| formula | space group | method | result |
|---|---|---|---|
| quaternary Heusler AlCoMnNi | - | DFT (r2SCAN) | V/N 11.8 Å³/atom |
| Cu₄Ni₅ | I4/mmm, no. 139 | DFT (r2SCAN) | Fermi-level DOS projected onto Ni 3d orbitals (per eV per Ni atom) 1.35; Fermi-level DOS projected onto Cu 3d orbitals (per eV per Cu atom) 0.20 |